DFT results

Task: estimate the PBEsol result for Pb2 Se2 Te1 Zn1 (No. 139) (fixed Pb2SnSe2Te cell).
Answer: electronic DOS in a window of about ±0.2 eV centered on the Fermi energy 0.254 states/eV per atom

Q: What does rSCAN give for Nb1 S4 V1 (No. 65) (pressure: 8 GPa)?
A: The electronic DOS in a window of about ±0.2 eV centered on the Fermi energy is 0.582 states/eV per atom.

Task: estimate the PBEsol result for TiAl2 (Fm-3m).
Answer: electronic DOS in a window of about ±0.2 eV centered on the Fermi energy 0.635 states/eV per atom, avg. Fermi velocity vF 4.149 10⁵ m/s, G_VRH 8.05 GPa, Hill-averaged Young's modulus 23.33 GPa, C11 87.84 GPa and C12 69.36 GPa

Task: estimate the r²SCAN result for Al1 Cu1 Ru1 (No. 107).
Answer: electronic DOS in a window of about ±0.2 eV centered on the Fermi energy 0.938 states/eV per atom, avg. Fermi velocity vF 3.082 10⁵ m/s, intraband plasma frequency ωp (isotropic average) 4.882 eV, free-carrier plasma energy in the ab plane 5.150 eV, unscreened plasma frequency along c 4.296 eV and product of resistivity and electron mean free path, averaged over directions 7.657 10⁻¹⁶ Ω m²

Q: What does PBE give for epsilon-Ti2N (P42/mnm) (+1.2% biaxial strain in the (001) plane)?
A: The electronic DOS in a window of about ±0.2 eV centered on the Fermi energy is 0.494 states/eV per atom, the E(ε) − E(0) is 4.560 meV atom⁻¹ and the direction-averaged in-plane stress σip (positive for tension) is 5.043 GPa.

Task: estimate the LDA result for β-NiZn (Pm-3m).
Answer: electronic DOS in a window of about ±0.2 eV centered on the Fermi energy 0.573 states/eV per atom and avg. Fermi velocity vF 4.618 10⁵ m/s

Q: What does PBEsol give for D022 niobium trialuminide?
A: The electronic DOS in a window of about ±0.2 eV centered on the Fermi energy is 0.163 states/eV per atom, the avg. Fermi velocity vF is 2.930 10⁵ m/s, the G_VRH is 110.6 GPa, the Hill-averaged Young's modulus is 260.1 GPa, the C11 is 257.8 GPa and the C12 is 101.7 GPa.

Task: estimate the PBEsol result for Al5 Ta1 Ti1 Zr1 (No. 123).
Answer: electronic DOS in a window of about ±0.2 eV centered on the Fermi energy 0.389 states/eV per atom